Calculated properties

Q: What does r2SCAN+rVV10 give for Sn2P2O7 [P-1]?
A: The C45 is -10.1 GPa, the C46 is -0.3 GPa and the C56 is -6.8 GPa.

Task: estimate the r2SCAN+rVV10 result for SmB6O8[B(OH)3](OH)5 [P-1, #2].
Answer: C11 151 GPa, C12 34.7 GPa, C13 16.3 GPa, C22 97.4 GPa, C23 16.6 GPa and C33 56.3 GPa

Q: What does r²SCAN give for CrMnRhZn [F-43m]?
A: The C11 is 175 GPa, the C12 is 120 GPa and the C44 is 104 GPa.

Q: What does r²SCAN give for LaMn3Si2 [C2/m]?
A: The C46 is 8.9 GPa.

Q: What does r²SCAN give for TiNb2Rh [P4mm, #99]?
A: The C11 is 248 GPa, the C12 is 183 GPa, the C13 is 134 GPa, the C33 is 274 GPa, the C44 is 65.6 GPa and the C66 is 67.3 GPa.

Q: What does r²SCAN give for tugtupite (Na4BeAlSi4O12Cl)?
A: The C11 is 97.8 GPa, the C12 is 39.2 GPa, the C13 is 44.6 GPa, the C33 is 105 GPa, the C44 is 44.1 GPa and the C66 is 37.9 GPa.

Q: What does r2SCAN+rVV10 give for K2C6O4Br2·2H2O [P2_1/c, #14]?
A: The C46 is -0.8 GPa.

Task: estimate the r²SCAN result for MgCoAl4 [Pmma, #51].
Answer: C11 181 GPa, C12 57.2 GPa, C13 46.4 GPa, C22 148 GPa, C23 71.3 GPa and C33 164 GPa

Q: What does r²SCAN give for Sc3Ni2Cu [P4/mmm]?
A: The C11 is 160 GPa, the C12 is 89.8 GPa, the C13 is 79.4 GPa, the C33 is 167 GPa, the C44 is 47.7 GPa and the C66 is 49.1 GPa.

Q: What does r²SCAN give for YHfZr2P4 [P2/m]?
A: The C44 is 109 GPa, the C55 is 110 GPa, the C66 is 80.6 GPa, the C15 is -40.4 GPa, the C25 is 40.5 GPa and the C35 is -0.6 GPa.

Task: estimate the r²SCAN result for Mg4Co [Ibam, #72].
Answer: C11 62.4 GPa, C12 34.2 GPa, C13 24.1 GPa, C22 112 GPa, C23 9.9 GPa and C33 125 GPa

Task: estimate the r2SCAN+rVV10 result for Cs2NaGdP2 [Ibam, #72].
Answer: C44 6.5 GPa, C55 14.7 GPa and C66 8.5 GPa

Q: What does r²SCAN give for CsTcO4 [Pnma, #62]?
A: The C44 is 6.7 GPa, the C55 is 9.0 GPa and the C66 is 6.5 GPa.

Q: What does r2SCAN+rVV10 give for C6H9ClN2O6S [P2_1, #4]?
A: The C11 is 34.1 GPa, the C12 is 15.0 GPa, the C13 is 13.4 GPa, the C22 is 40.2 GPa, the C23 is 16.6 GPa and the C33 is 40.6 GPa.

Task: estimate the r²SCAN result for Mg3Zr2Ga3 [Pmmm, #47].
Answer: C11 154 GPa, C12 62.8 GPa, C13 52.3 GPa, C22 151 GPa, C23 32.6 GPa and C33 153 GPa

Task: estimate the r²SCAN result for Ba2AsF7 [C2/c, #15].
Answer: C44 13.9 GPa, C55 16.1 GPa, C66 14.9 GPa, C15 -3.3 GPa, C25 -3.4 GPa and C35 -13.5 GPa